First-principles data

compound & space group & system & functional & remark & result \\
\hline
hexagonal manganese nickel silicide MnNiSi & P-62m & - & r2SCAN + spin-orbit coupling & - & Ni orbital moment for magnetization along the c axis 0.008 μB; μ_orb of Ni (spins ∥ a) 0.008 μB \\
monoclinic Sn(SH)I & C2/m & - & r2SCAN+rVV10 & - & EFG tensor eigenvalue V_zz for Sn 8.95 ×10²¹ V/m²; EFG asymmetry parameter η at the Sn site 0.63; EFG tensor eigenvalue V_zz for H 2.11 ×10²¹ V/m²; EFG asymmetry parameter η at the H site 0.00; abs(C_Q) for H 0.146 MHz; highest nuclear quadrupole resonance frequency of hydrogen 0.109 MHz \\
monoclinic lithium nickel gallium oxide LiNi2Ga3O7 & C2/m & - & r2SCAN+U & - & shear modulus 39 GPa; Young's modulus (Y) 102 GPa \\
hexagonal protactinium iron cobalt hydride PaFeCoH6 & P-6m2 & - & r2SCAN & - & average volume per atom 7.5 Å^3/atom \\
SrPtSn2 & P21/m & - & r2SCAN & - & density of states at the Fermi energy 0.40 per eV per atom \\
monoclinic InTe2Se & P2_1/m & - & r2SCAN + spin-orbit coupling & The undoped crystal's own electrons and holes change the coefficient by 10 μV/K or more up to 10²¹ per cm³ at 300 K, up to 10²¹ at 600 K and up to 10²¹ at 900 K, and the second set's often at heavier doping and lower temperature too. Those values, of which some even have their sign reversed, hang on the overlap, and on giving electrons and holes the same relaxation time. r2SCAN can close a real gap & electrical conductivity per relaxation time σ/τ of the undoped material at 300 K 740 ×10¹⁸ per Ω m s; electrical conductivity per relaxation time σ/τ of the undoped material at 600 K 730 ×10¹⁸ per Ω m s; electrical conductivity per relaxation time σ/τ of the undoped material at 900 K 730 ×10¹⁸ per Ω m s \\
PbGe3SSe3 & Cm & -2.25% uniaxial strain along [010] & HSE06 & - & average volume per atom 24.5 Å^3/atom \\
monoclinic CaAg3Au2 intermetallic & C2/m & - & r2SCAN & - & number of 4d electrons per silver atom in filled states 9.9; occupied Ag 4d band center relative to the Fermi level -4.72 eV; number of 5d electrons per gold atom in filled states 9.8; occupied Au 5d band center relative to the Fermi level -4.48 eV \\
BaSr3Sn4O12 & P4/mmm & - & MACE-MPA-0 (machine-learned potential) & - & arithmetic mean of the Voigt and Reuss shear moduli 84.99 GPa; Hill-averaged Young's modulus 211.4 GPa; C11 265.7 GPa; C12 74.70 GPa; C13 72.75 GPa; C33 265.3 GPa \\
monoclinic radium tantalum fluoride RaTaF7 & P2_1/m & - & r2SCAN & - & hole mass along an axis tilted 20° from [10−1] 8.7 mₑ; m*_h,b 13 mₑ; hole effective mass along [101] 14 mₑ \\
cadmium telluride(100) & - & - & r2SCAN+rVV10 & - & γ_surf 0.44 J m⁻² \\
Tm4(Te4O10)(SO4)4 & P-1 & - & HSE06 & 4f levels left out & calculated E_g^dir 5.19 eV; calculated band-gap energy (incl. SOC) 5.16 eV; calculated direct gap E_g,dir with spin-orbit coupling included 5.16 eV \\